Simulation summary

compound & symmetry & case & functional & remark & result & experimental value \\
\hline
parakeldyshite (Na2ZrSi2O7) & P-1 & at 300 K & r2SCAN meta-GGA & - & third- to second-order force ratio F$_{3}$/F$_{2}$ in percent at classical thermal displacements 14; percentage share of four-phonon interactions in the scattering of heat-conducting phonons 18; coherence contribution to lattice thermal conductivity in percent 30 & - \\
AuBGeS4 & I-4 & - & r2SCAN meta-GGA & - & m$_{e}$* 0.28 m_e & - \\
Ta-Ir compound TaIr$_{2}$ & Fd$\bar{3}$m & - & r²SCAN+rVV10 & - & heat of formation -0.2 eV atom⁻¹ & - \\
RbYSeS & P6$_{3}$mc & - & r²SCAN+rVV10 & - & minimum yttrium–sulfur bond distance d$_{min}$ 2.78 angstrom; minimum yttrium–selenium bond distance d$_{min}$ 2.87 angstrom; minimum rubidium–sulfur bond distance d$_{min}$ 3.32 angstrom & - \\
RbH$_{2}$PO$_{2}$ & Pnma & - & r2SCAN meta-GGA & - & RMS atomic displacement (Rb, a axis, 298 K) 0.180 angstrom; root-mean-square displacement of rubidium atoms along b at 298 K 0.162 angstrom; rms displacement of Rb along c at 298 K 0.191 angstrom; RMS atomic displacement (H, a axis, 298 K) 0.347 angstrom; root-mean-square displacement of hydrogen atoms along b at 298 K 0.294 angstrom; rms displacement of H along c at 298 K 0.301 angstrom & - \\
Fe$_{6}$OF$_{11}$ & Cm & - & r²SCAN+U and HSE06 & - & centre of the most intense infrared absorption band 431 cm^-1; intensity of the strongest IR band 649 km/mol; sum of infrared (IR) band intensities 5212 km/mol; frequency of the highest polar LO mode 740 cm^-1 & - \\
calcium tantalum molybdenum oxide (Ca$_{2}$TaMoO$_{6}$) & P2$_{1}$/m & - & r²SCAN+U & - & magnetic moment per atom 0.0 μB per atom & - \\
BaSrGe2O6 & Fm-3m & - & rigid-ion Morse (force field) & - & cell volume per atom 12 Å³ per atom & - \\
MnSn$_{2}$(BO$_{3}$)$_{2}$ & C2/m & - & r²SCAN+U+rVV10 & - & elastic constant C$_{44}$ 8.5 GPa; elastic constant C$_{55}$ 16.6 GPa; elastic constant C$_{66}$ 21.6 GPa; elastic constant C$_{15}$ -6.1 GPa; elastic constant C$_{25}$ 1.1 GPa; elastic constant C$_{35}$ -2.0 GPa & - \\
lead zirconium fluoride (PbZrF$_{6}$) & Cmme & - & SevenNet-0+D3(BJ) (machine-learned potential) & - & cell volume per atom 14 Å³ per atom & - \\
Mg$_{2}$Ga$_{2}$Te$_{2}$S$_{3}$ & P$\bar{3}$m1 & - & r²SCAN+rVV10 & - & F$_{vib}$(50 K) 34 meV atom⁻¹; F$_{vib}$(100 K) 30 meV atom⁻¹; F$_{vib}$(200 K) 11 meV atom⁻¹; F$_{vib}$(298 K) -18 meV atom⁻¹; F$_{vib}$(600 K) -150 meV atom⁻¹; F$_{vib}$(1000 K) -383 meV atom⁻¹ & - \\
film of Pm$\bar{3}$m ZrRu(110) on Pnma YScO$_{3}$(001) & - & - & r²SCAN+rVV10 & this method failed a lab check: work of separation & work per unit area to separate the interface into two free surfaces 2.59 J/m2 & - \\
lithium calcium hydride (LiCaH) & P4/nmm & - & r2SCAN meta-GGA & - & B$_{0}$ 21 GPa & - \\
W$_{3}$Se$_{4}$S$_{2}$ & P$\bar{6}$m2 & Sm dopant on a W site, Wyckoff position 1a (0, 0, 0) & HSE06 hybrid DFT & further charges may be stable; The perfect crystal gains by a distortion that a defect or a carrier set off in another calculation, so it is probably unstable at 0 K, and these numbers are for the undistorted form; 4f levels left out & (0/−1) acceptor level above the valence band 0.11 eV; (0/−1) acceptor level below the conduction band 0.96 eV & - \\
Cd$_{3}$Se$_{2}$Te & P3m1 & - & DFT (PBEsol) & - & lowest optical phonon frequency at Γ (imaginary shown as negative) 27.15 cm^-1 & - \\
ZrTi$_{2}$NiPd$_{3}$As$_{4}$ & Pm & - & r2SCAN meta-GGA & - & elastic constant C$_{46}$ 0.5 GPa & - \\
CsTa3O6(SeO3)2 & P-3m1 & - & r2SCAN meta-GGA & - & centre of the most intense infrared absorption band 609 cm^-1; intensity of the strongest IR band 13169 km/mol; sum of infrared (IR) band intensities 25687 km/mol; frequency of the highest polar LO mode 985 cm^-1 & - \\
tantalum niobium carbide (Ta$_{2}$NbC$_{3}$) & Immm & (001) facet, terminated by half a layer of NbC, with TaC beneath & r2SCAN meta-GGA & - & change in distance of the outermost Nb atoms from the slab midplane on relaxation -0.27 angstrom; change in distance of the outermost C atoms from the slab midplane on relaxation -0.07 angstrom & - \\
lithium cobalt nitride (LiCoN) & Pmn2$_{1}$ & - & r2SCAN meta-GGA & - & a-axis length 2.775 angstrom; b lattice parameter 4.768 angstrom; unit-cell parameter c 4.231 angstrom; crystallographic density D$_{x}$ 4.738 g/cm^3; mean nearest-neighbor separation 1.873 angstrom; minimum distance from Li to its nearest neighbors 1.981 angstrom & - \\
lithium rhodium fluoride (LiRhF$_{5}$) & C2/c & - & HSE06 hybrid DFT & - & largest sphere-integrated Rh moment magnitude 0.59 Bohr magnetons & - \\
Mn-Sn compound MnSn$_{3}$ & Cmce & (001) facet, terminated by 4 Sn, with Sn beneath and, on the other side, Sn-terminated, with 2 Mn beneath & r2SCAN meta-GGA & - & avg. surface energy γ$_{s}$ 0.69 J/m2; isotropic part of the mean tensile surface stress -0.1 N/m & - \\
zirconium tin fluoride (ZrSnF$_{6}$) & P2/c & - & r²SCAN+rVV10 & - & shear modulus 26.9 GPa; Young modulus 68.5 GPa; Poisson's ratio ν 0.27; crystallographic density D$_{x}$ 5.01 g/cm^3; bulk modulus under hydrostatic loading 39.8 GPa; universal anisotropy 1.7 & ZrSnF6 (phase not stated): density = 4.21 g/cm³ (298 K) \\
ZrSnSe4 & I-4 & Nb substituting for Sn, 1 in 5 & HSE06 hybrid DFT & - & energy of substitution -0.2 eV & - \\
SrCaSi2 & Pmc21 & - & r2SCAN meta-GGA & - & λ at the reflectance dip 480 nm; reflectivity at the dip wavelength 33 % & - \\
La4ScIn5 & P4/mmm & - & r2SCAN meta-GGA & - & minimum scandium–indium bond distance d$_{min}$ 3.12 angstrom; minimum lanthanum–indium bond distance d$_{min}$ 3.41 angstrom & - \\
Zn$_{2}$Cd$_{4}$SeTe$_{5}$ & P3m1 & ε$_{biax}$ = -3% in the (0001) plane & HSE06 hybrid DFT & - & lowest optical phonon frequency at Γ (imaginary shown as negative) 20.56 cm^-1 & - \\
stannite Cu$_{2}$BeSnS$_{4}$ & - & - & perturbation theory (r²SCAN) & - & ε$_{∞}$ (AMSET input) 8.9 & - \\
sodium lithium tin oxide (NaLiSnO$_{3}$) & C2/m & - & r2SCAN meta-GGA & - & energy above the ground-state hull 8 meV atom⁻¹; E$_{coh}$ 4.40 eV atom⁻¹; crystallographic density D$_{x}$ 4.93 g/cm^3; formation energy per atom including spin-orbit coupling -1.987 eV atom⁻¹ & - \\
Ru-Sn compound Ru$_{3}$Sn$_{7}$ & Im$\bar{3}$m & - & r2SCAN meta-GGA & - & F$_{vib}$(50 K) 25 meV atom⁻¹; F$_{vib}$(100 K) 20 meV atom⁻¹; F$_{vib}$(200 K) -3 meV atom⁻¹; F$_{vib}$(298 K) -37 meV atom⁻¹; F$_{vib}$(600 K) -185 meV atom⁻¹; F$_{vib}$(1000 K) -441 meV atom⁻¹ & - \\
copper phosphide (CuP$_{2}$) & P2$_{1}$/c & - & r2SCAN meta-GGA & - & cohesive energy 3.72 eV atom⁻¹ & - \\
zirconium zinc silicide (Zr$_{5}$Zn$_{4}$Si$_{4}$) & I4/m & - & r2SCAN meta-GGA & - & principal EFG component V$_{zz}$ at the Zn site -2.22 ×10²¹ V/m²; asymmetry parameter of the electric field gradient at Zn 0.98; magnitude of the Zn quadrupole coupling constant 6.55 MHz; highest ν$_{NQR}$(Zn) 1.74 MHz; principal EFG component V$_{zz}$ at the Si site 1.89 ×10²¹ V/m²; asymmetry parameter of the electric field gradient at Si 0.75 & - \\
SO3 & P21/c & electrons & PBEsol on HSE06 bands & The power factor isn't converged with the carriers' mesh of wavevectors & phonon cutoff energy 188 meV & - \\